First-principles data

Ba<sub>2</sub>CdC<sub>3</sub>N<sub>6</sub> in C2/m | PET-MAD-S 1.6 (machine-learned potential) (remark: doubtful: the cell and its end members may not have kept one structure) | CdCN<sub>2</sub>–BaCN<sub>2</sub> mixing energy (R-3m endmembers as reference) 29.80 meV/atom